Simulation summary

| Compound | Symmetry | Case | Method | Remark | Result |
|---|---|---|---|---|---|
| TmRuF7 | P2_1/m | - | DFT-HSE06 | 4f levels left out | theoretical min. direct gap 2.63 eV |
| Zr2Al2O7 glass | - | As incorporated on the Al site, site-averaged | DFT-HSE06 | this method missed its lab check; a learned potential made the glass | vertical defect level above E_v, charge state +1 to +2 0.75 eV; vertical charge transition level below the CBM, charge +1 to +2 4.52 eV; vertical defect level above E_v, charge state +1 to 0 3.81 eV; vertical charge transition level below the CBM, charge +1 to 0 1.47 eV; vertical defect level above E_v, charge state 0 to +1 0.13 eV; vertical charge transition level below the CBM, charge 0 to +1 5.14 eV |
| P-3m1 La2O3(0001) on P42/mnm TiO2(110), fit 2 | - | - | r²SCAN+rVV10 | - | separation work 1.59 J/m2; shortest distance across the interface 1.78 Å; interfacial dipole shift -1.07 eV |
| SrCdBiF | P4/nmm | - | DFT-HSE06 | - | theoretical min. direct gap 1.04 eV; theoretical band gap including spin-orbit coupling 0.40 eV; theoretical direct gap E_g,dir with spin-orbit coupling included 0.43 eV |
| Sn3Se2S | Immm | - | r²SCAN+rVV10 | - | 11 component of the elastic stiffness tensor in Voigt notation 99.9 GPa; 12 component of the elastic stiffness tensor in Voigt notation 13.0 GPa; 13 component of the elastic stiffness tensor in Voigt notation 60.1 GPa; 22 component of the elastic stiffness tensor in Voigt notation 146 GPa; 23 component of the elastic stiffness tensor in Voigt notation 12.2 GPa; 33 component of the elastic stiffness tensor in Voigt notation 99.3 GPa |
| NbMn4P2 | P42/mnm | - | DFT-r2SCAN | - | average spin moment per Mn atom including induced moments 2.12 μB |
| ordered Cd0.5Hg0.5S | Cm | - | B3LYP | doubtful: it includes the strain energy of another functional's geometry | energy relative to the Pna21 ordering 0.176 meV atom⁻¹ |
| CuNpCl5 | C2/c | - | r²SCAN+rVV10 | - | volume magnetization μ_0M 0.18 T |